{"compound": "1L GaS supported on Mo(100)", "method": "r²SCAN+rVV10", "remark": "the sheet didn't stay whole", "unrelaxed work of separation [J/m²]": 3.90, "spacing [Å]": 1.77, "work function of the contact [eV]": 3.92, "change of vacuum level on adding the sheet [eV]": 0.946}
{"compound": "Sc₃Al₄", "space_group": "Immm", "method": "r2SCAN", "bulk modulus [GPa]": 83}
{"compound": "Pt₂GaSn", "space_group": "P6₃/mmc", "method": "r2SCAN", "root-mean-square Fermi velocity [10⁵ m/s]": 8.81, "plasma frequency along a [eV]": 6.41, "plasma frequency along b [eV]": 6.41, "plasma frequency along c [eV]": 4.46}
{"compound": "BiInSnO₆", "space_group": "P4₂nm", "method": "r2SCAN", "field gradient Vzz (Bi) [×10²¹ V/m²]": -11.7, "field gradient's asymmetry (Bi)": 0.97, "quadrupole coupling size (Bi) [MHz]": 119, "highest NQR line (Bi) [MHz]": 18.2, "field gradient Vzz (In) [×10²¹ V/m²]": 6.64, "field gradient's asymmetry (In)": 0.29}
{"compound": "Mg₂InCr₃S₈", "space_group": "R3̄m", "method": "r2SCAN", "mean spins with what they induce (Cr) [μB]": 3}
{"compound": "YbCo₂Si₂", "space_group": "I4/mmm", "method": "r2SCAN", "bulk modulus [GPa]": 141}
{"compound": "Ba2SrNbO6", "space_group": "C2/m", "method": "r2SCAN", "states at the Fermi level [per eV per atom]": 0.62}
{"compound": "In₃GaN₄", "space_group": "Cm", "system": "Ga vacancy defect", "method": "r²SCAN with HSE06 band edges", "transition level above valence band (+3/+1) [eV]": 0.58, "transition level below conduction band (+3/+1) [eV]": 0.43, "transition level above valence band (+1/0) [eV]": 1.00, "transition level below conduction band (+1/0) [eV]": 0.01}